compound, space group, method, result
MnCo3C, Pm-3m, PBE, cell volume V (Z = 1) 52.65 Å³
tetragonal La8Hf15NbIr16, P-4m2, r2SCAN, cell volume V (Z = 1) 893.2 Å³
Ni5B16, Pmma, r2SCAN, cell volume V (Z = 2) 307.9 Å³
antifluorite Be2C, -, PBE, cell volume V 81.25 Å³; number of formula units Z 4; volume per atom 6.771 Å³
monoclinic Fe3TiO6, Cm, r2SCAN+U, cell volume V 653.4 Å³; number of formula units Z 6; volume per atom 10.89 Å³
hexagonal CrIr5, P-62m, r2SCAN, cell volume V 82.93 Å³; number of formula units Z 1; volume per atom 13.82 Å³
monoclinic MgGeO3, C2/m, MACE-MPA-0 (machine-learned potential), cell volume V 226.7 Å³; number of formula units Z 4; volume per atom 11.33 Å³
Pt5CoSi2Ge, Pm, PBEsol, cell volume V 126.6 Å³; number of formula units Z 1; volume per atom 14.07 Å³
Na3TaSe4, I-42m, LDA, cell volume V (Z = 2) 482.9 Å³
rhombohedral Al2CO, R-3m, r2SCAN, cell volume V (hexagonal axes) 237.0 Å³; number of atoms in the cell 24
B2 TiCu, Pm-3m, TPSS, cell volume V (2 atoms) 28.30 Å³
perovskite SmCrO3, -, r2SCAN, cell volume V 226.0 Å³; number of formula units Z 4
tetragonal MgZnGe2P4, I-4, PBEsol, cell volume V 333.1 Å³; number of formula units Z 2
tetragonal Sc2Pd2In, P4/mbm, r2SCAN, cell volume V (10 atoms) 189.8 Å³
AuCuAl2Se4, I-4, SevenNet-0 (machine-learned potential), cell volume V 378.7 Å³; number of formula units Z 2
Nb7Ru, I4/mmm, r2SCAN-L, cell volume V (16 atoms) 279.3 Å³; volume per atom 17.46 Å³
ε-InSe, -, HSE06+D3, cell volume V (Z = 4) 240.6 Å³
hexagonal GdNb2B6, P6/mmm, r2SCAN, cell volume V 90.90 Å³; number of formula units Z 1; volume per atom 10.10 Å³
monoclinic Y4Bi2AsP, P2/m, r2SCAN+rVV10, cell volume V 216.6 Å³; number of formula units Z 1; volume per atom 27.08 Å³
hexagonal Mg2IrAl3, P63/mmc, r2SCAN, cell volume V (12 atoms) 199.4 Å³
rhombohedral MoGeC2, R3m, r2SCAN+SOC, cell volume V (hexagonal axes) 149.9 Å³; number of formula units Z 3; volume per atom 12.49 Å³
CsRbBr2, R-3m, PBE, cell volume V (hexagonal axes) 560.6 Å³; number of atoms in the cell 12; volume per atom 46.72 Å³
triclinic MgMnV(PO4)2F2, P-1, r2SCAN, cell volume V 175.5 Å³; number of formula units Z 1
orthorhombic NbRuCoNi, Pmmm, PBEsol, cell volume V (Z = 1) 50.46 Å³
orthorhombic Cs2PtBi2, Cmcm, r2SCAN, cell volume V 839.9 Å³; number of formula units Z 4
tetragonal Cs2PbClBr5, I4mm, AM05, cell volume V 637.0 Å³; number of atoms in the cell 18; volume per atom 35.39 Å³
trigonal ordered Hg0.25Zn0.75S0.75Se0.25, P3m1, Stillinger-Weber (force field), cell volume V 173.3 Å³; number of atoms in the cell 8; volume per atom 21.66 Å³
LiTi2O4 spinel, -, PBEsol, cell volume V 582.4 Å³; number of atoms in the cell 56; volume per atom 10.40 Å³
hcp Zn, P63/mmc, r2SCAN, cell volume V (2 atoms) 28.49 Å³; volume per atom 14.24 Å³
monoclinic Zr4CN3, C2/m, SevenNet-0 (machine-learned potential), cell volume V 200.3 Å³; number of formula units Z 2
cubic RbNa3Ca4Cl12, Im-3, r2SCAN+rVV10, cell volume V 1069 Å³; number of formula units Z 2
rhombohedral NiPbF6, R-3, optB88-vdW, cell volume V (hexagonal axes) 322.0 Å³; number of atoms in the cell 24; volume per atom 13.42 Å³